First-principles data

HSE predicts that a defect pair of silicon on the hafnium site and strontium on the hafnium site in monoclinic hafnium oxide (remark: the host may rearrange around Si_Hf–Sr_Hf(+1); a lower state of Si_Hf–Sr_Hf(+1) may be missing; the host may rearrange around Sr_Hf(+2)) has a binding energy of the complex (positive if bound) for Fermi level at the host's own trapped hole's level of 0.87 eV.